DFT results

Mg₃PtAu₂Ga₃ intermetallic (space group P6̄2m, no. 189) | r2SCAN | distance to the convex hull: 0.0 meV atom⁻¹ | energy of cohesion: 3.48 eV atom⁻¹ | DOS at the Fermi level: 0.36 per eV per atom | Sommerfeld parameter γ from the bare DOS at E_F: 7.74 mJ/(mol K²) | crystallographic density D_x: 9.24 g cm⁻³ | E_form (SOC): -0.581 eV atom⁻¹
Y₂Ni₃AlGe₄ (yttrium nickel aluminum germanide) (space group P4̄m2, no. 115) | r2SCAN | distance to the convex hull: 37 meV atom⁻¹ | energy of cohesion: 4.83 eV atom⁻¹ | DOS at the Fermi level: 0.34 per eV per atom | Sommerfeld parameter γ from the bare DOS at E_F: 8.0 mJ/(mol K²) | crystallographic density D_x: 6.83 g cm⁻³